Simulation summary

[PBEsol] MgKCl3 in R-3: cell volume (hexagonal axes, 30 atoms) = 790.2 Å³
[r²SCAN] Mg2RhB2 in Cmmm: cell volume = 117.9 Å³, number of atoms in the cell = 10
[MACE-MPA-0 (machine-learned potential)] Lu2TaNbO8 in P2: cell volume = 145.2 Å³, number of formula units Z = 1
[r²SCAN] LaZn3As3 in P6_3/mmc: cell volume (Z = 2) = 315.1 Å³
[r²SCAN] Zr2FeSi2 in C2/m: cell volume = 326.2 Å³, number of atoms in the cell = 20
[HSE06] ordered Si0.5Ge0.375Sn0.125 in Pm: cell volume = 181.8 Å³, number of atoms in the cell = 8
[r²SCAN] AgHTe in P2_1/m: cell volume = 129.7 Å³, number of formula units Z = 2, volume per atom = 21.61 Å³
[HSE06] Cu2ZnI2Cl2 in Cmm2: cell volume = 384.8 Å³, number of formula units Z = 2